Simulation summary

Compound, Space group, System, Theory, Remark, Surface energy [J/m²]
tetragonal CuSi2BAs4, I-4, (1 0 1) surface plane, r2SCAN meta-GGA, may be polar, 0.93